[r2SCAN] GaAl6As6Sb (Cm, No. 8), neutral antisite Al on the As sublattice (site 2 of 6), 42-atom host supercell, chemical potentials taken from the elemental phases: formation energy E_f = 4.02 eV
[PBEsol] TaW4 (I4/m, No. 87), neutral vacancy on the Ta sublattice, 25-atom supercell, Ta-rich conditions: formation energy E_f = 4.82 eV
[LDA] 211 MAX phase Ta2AlC, neutral interstitial H, 32-atom host supercell, chemical potentials taken from the elemental phases (remark: doubtful: it includes the strain energy of another functional's geometry): formation energy E_f = 0.05 eV
[r2SCAN+rVV10] Fe3Ir13 (Amm2, No. 38), neutral antisite Fe on the Ir sublattice (site 3 of 7), 32-atom supercell, Ir-rich conditions (remark: doubtful: it includes the strain energy of another functional's geometry): formation energy E_f = 0.03 eV
[PBEsol] Ge6SSeTe4 (Pm), neutral Se interstitial, 24-atom cell, from the pure elements: formation energy E_f = 1.21 eV
[r2SCAN] Ba3ScPb2O9 (P-3m1, No. 164), neutral vacancy on the Ba sublattice (site 2 of 2), 30-atom host supercell, chemical potentials taken from the elemental phases: formation energy E_f = 10.32 eV
[PBEsol] Ba3Sc2NbO9 (P-3m1, No. 164), neutral vacancy on the Sc sublattice, 30-atom host supercell, chemical potentials taken from the elemental phases: formation energy E_f = 14.44 eV
[SOGGA] Y3GeTe2 (Immm), neutral Te vacancy, 30-atom cell, from the pure elements (remark: doubtful: it includes the strain energy of another functional's geometry): formation energy E_f = 3.90 eV
[r2SCAN] Ni2Cu8Au (C2/m, No. 12), neutral vacancy on the Ni sublattice, Ni-rich growth conditions: formation energy E_f = 1.11 eV
[r2SCAN] CaLa2CBi (P4/mmm, No. 123), neutral antisite Bi on the Ca sublattice, 30-atom host supercell, chemical potentials taken from the elemental phases: formation energy E_f = 0.16 eV
[r2SCAN] W3Ti5Si8 (Pmm2, No. 25), neutral vacancy on the Si sublattice (site 2 of 4), 32-atom host supercell, chemical potentials taken from the elemental phases: formation energy E_f = 2.28 eV
[PBEsol] ScZr4N (P-1, No. 2), neutral interstitial Zr, 36-atom host supercell, chemical potentials taken from the elemental phases: formation energy E_f = 2.67 eV
[r2SCAN+SOC] Zr4GaGeC2 (P-6m2), neutral Zr interstitial, 32-atom cell, from the pure elements (remark: doubtful: it includes the strain energy of another functional's geometry): formation energy E_f = 1.01 eV
[r2SCAN+rVV10] SnGe7Te8 (R3m), neutral Ge vacancy, site 3a at 0 0 0.5, Ge-rich: formation energy E_f = -0.16 eV
[PET-OMAD-S (machine-learned potential)] Nb3CN2 (P-6m2), neutral C vacancy, 48-atom cell, from the pure elements: formation energy E_f = 1.71 eV
[PBEsol] Ti4AuC2Sb (P-6m2, No. 187), neutral vacancy on the Au sublattice, 32-atom host supercell, chemical potentials taken from the elemental phases: formation energy E_f = 1.85 eV